First-principles data

We ran r²SCAN on WNi6Ag (P4/mmm, No. 123) and found that its unit cell volume (8 atoms) is 94.56 Å³ and its volume per atom is 11.82 Å³. When AlB2-type VB2 (P6/mmm) is calculated with r²SCAN, the unit cell volume (Z = 1) is 23.25 Å³. We ran PET-OMAD-S (machine-learned potential) on HfTiZn2 (Fm-3m) and found that its unit cell volume is 258.8 Å³ and its number of atoms in the cell is 16. When TiRhP (Pnma, No. 62) is calculated with HSE06, the unit cell volume (12 atoms) is 161.4 Å³. When beta-HfMo2O8 (C2/c, No. 15) is calculated with MACE-MPA-0 (machine-learned potential), the unit cell volume (Z = 4) is 597.0 Å³. We ran HSE06 on In2AlGaTe4 (I-42m, No. 121) and found that its unit cell volume is 493.7 Å³ and its number of formula units Z is 2. When SrIr2Zn (R-3m, No. 166) is calculated with r2SCAN+D3(BJ)-ATM, the unit cell volume (hexagonal axes, Z = 3) is 270.4 Å³ and the volume per atom is 22.53 Å³. We ran revPBE+D3(BJ) on Hg2SeS (P-4m2) and found that its unit cell volume is 109.8 Å³ and its number of formula units Z is 1. When Ag3AlO3 (R32, No. 155) is calculated with PBEsol, the unit cell volume (hexagonal axes) is 298.4 Å³ and the number of formula units Z is 3. When Co2FeAl (Fm-3m, No. 225) is calculated with CHGNet 0.3.0 (machine-learned potential), the unit cell volume is 185.3 Å³ and the number of formula units Z is 4. We ran SCAN on K2AgVS4 (Fddd, No. 70) and found that its unit cell volume is 1654 Å³ and its number of formula units Z is 8. We ran revTPSS on B20 PtAl (P2_13, No. 198) and found that its unit cell volume is 115.4 Å³ and its number of formula units Z is 4.